Simulation summary

According to r2SCAN+rVV10, Bi$_{13}$O$_{20}$ [I23, no. 197] has a cell volume V of 1073 Å³ and a number of atoms in the cell of 66. According to MACE-MPA-0 (machine-learned potential), CoSi [Pmmn, no. 59] has a cell volume V of 44.26 Å³ and a number of atoms in the cell of 4. According to PET-MAD-S 1.6 (machine-learned potential), Ba2ZrHfO6 [P4/mmm] has a cell volume V of 147.0 Å³, a number of formula units Z of 1 and a volume per atom of 14.70 Å³. At the r2SCAN level, FeAsS [P21/c] shows a cell volume V of 170.6 Å³ and a number of formula units Z of 4. At the r2SCAN level, Cs$_4$STe [R-3m, no. 166] shows a cell volume V (hexagonal axes) of 945.1 Å³ and a number of formula units Z of 3. At the r2SCAN+D3(BJ) level, HfTe2 [R-3m] shows a cell volume V (hexagonal axes) of 285.5 Å³ and a number of atoms in the cell of 9. According to HSE06+D3, (CH$_3$NH$_3$)$_2$HgI$_4$ [Cmce, no. 64] has a cell volume V of 1450 Å³, a number of formula units Z of 4 and a volume per atom of 17.26 Å³. According to r2SCAN+rVV10, CsCaYCl$_6$ [P312, no. 149] has a cell volume V (Z = 1) of 316.8 Å³. At the r2SCAN+rVV10 level, ZrAsTe [Immm] shows a cell volume V of 273.0 Å³ and a number of formula units Z of 4. According to TM, TiCoGe [P-62m] has a cell volume V (Z = 3) of 120.3 Å³ and a volume per atom of 13.37 Å³. According to PBEsol, TiTe [Cmcm, no. 63] has a cell volume V of 163.2 Å³ and a number of atoms in the cell of 8. At the PBEsol level, TiTaRe2 [Pmmm] shows a cell volume V of 61.27 Å³ and a number of atoms in the cell of 4.